First-principles data

Crystal	Space group	Theory	Result
alpha-FeP4	P21/c	r2SCAN meta-GGA	Fe 3d electron count per atom (filled states) 7.1; occupied Fe 3d band center relative to the valence band maximum -1.56 eV; P 3p electron count per atom (filled states) 3.4; occupied P 3p band center relative to the valence band maximum -4.60 eV
rhombohedral Ag2Te2Se	R-3m	r2SCAN+rVV10	bulk modulus B 60 GPa